Calculated properties

Compound, Space group, Theory, Remark, Result
tetragonal LaNi4B4, P4_2/n, r2SCAN, -, stiffness matrix element C11 295 GPa; stiffness matrix element C12 129 GPa; stiffness matrix element C13 150 GPa; stiffness matrix element C33 286 GPa; stiffness matrix element C44 84.5 GPa; stiffness matrix element C66 89.5 GPa
rhombohedral Y4NiRu2, R-3m, r2SCAN, -, stiffness matrix element C11 127 GPa; stiffness matrix element C12 66.6 GPa; stiffness matrix element C13 74.2 GPa; stiffness matrix element C33 109 GPa; stiffness matrix element C44 48.7 GPa; stiffness matrix element C14 18.5 GPa
orthorhombic HfZnAl4, Cmmm, r2SCAN, -, stiffness matrix element C11 174 GPa; stiffness matrix element C12 72.8 GPa; stiffness matrix element C13 78.5 GPa; stiffness matrix element C22 153 GPa; stiffness matrix element C23 75.3 GPa; stiffness matrix element C33 161 GPa
monoclinic Ca3InSn3, C2/m, r2SCAN, elastically unstable, stiffness matrix element C44 11.0 GPa; stiffness matrix element C55 23.8 GPa; stiffness matrix element C66 7.6 GPa; stiffness matrix element C15 0.4 GPa; stiffness matrix element C25 3.4 GPa; stiffness matrix element C35 -3.5 GPa
orthorhombic MgPd6In5, Cmmm, r2SCAN, -, stiffness matrix element C11 198 GPa; stiffness matrix element C12 71.9 GPa; stiffness matrix element C13 117 GPa; stiffness matrix element C22 197 GPa; stiffness matrix element C23 118 GPa; stiffness matrix element C33 154 GPa
tetragonal YSc2AgC, P4/mmm, r2SCAN, -, stiffness matrix element C11 197 GPa; stiffness matrix element C12 59.7 GPa; stiffness matrix element C13 35.6 GPa; stiffness matrix element C33 181 GPa; stiffness matrix element C44 51.8 GPa; stiffness matrix element C66 47.8 GPa
monoclinic La2Bi2O7, P2_1, r2SCAN, -, stiffness matrix element C46 5.1 GPa
Zr2TaTe6, C2/m, r2SCAN+rVV10, -, stiffness matrix element C46 10.1 GPa